Simulation summary

When ZrVRu₂ (P4/mmm) is calculated with PBEsol, the enthalpy of formation is -0.3 eV per atom.
We ran r2SCAN+rVV10 on SrPtS₂O (Cmcm) and found that its enthalpy of formation is -1.2 eV per atom.
We ran r2SCAN on K3YAc2O6 (C2/m) and found that its effective mass of holes at 4° to the a-axis is 2.2 m0, its b-axis hole mass m_h,b is 2.8 m0 and its effective hole mass along a direction tilted 4° from the normal to the a–b plane is 23 m0.
When InAsTe₃ (C2/m) is calculated with r2SCAN+rVV10, the calculated energy band gap is 0.2 eV.
When BaSrYBiO6 (P222) is calculated with r2SCAN, the average Ba Bader charge is 1.58 e, the average Sr Bader charge is 1.65 e, the average Y Bader charge is 2.21 e, the average Bi Bader charge is 2.61 e and the average O Bader charge is -1.34 e.
We ran r2SCAN with HSE06 band edges on Ho on Na's site in K3NaTh2O6 (C2/c) (remark: further charges may be stable) and found that its non-4f unpaired-electron count for net charge +2 is 0.00 and its non-4f unpaired-electron count for net charge +1 is 1.
We ran r2SCAN + SOC on Hf₂CuGe₄ (Cmcm) (remark: The undoped crystal's own electrons and holes change the coefficient by 10 μV/K or more up to 10²¹ per cm³ at 300 K, up to 10²¹ at 600 K and up to 10²¹ at 900 K, and the second set's often at heavier doping and lower temperature too. Those values hang on the overlap, and on giving electrons and holes the same relaxation time) and found that its a-axis Seebeck coefficient α_a (undoped, T = 300 K) is 8 uV/K, its a-axis Seebeck coefficient α_a (undoped, T = 600 K) is 11 uV/K and its a-axis Seebeck coefficient α_a (undoped, T = 900 K) is 13 uV/K.
We ran r2SCAN+rVV10 on a (111)-oriented Ga(NO₂)(NO₃)₄ surface (C2) (remark: may be polar) and found that its specific surface energy is 0.3 J m⁻².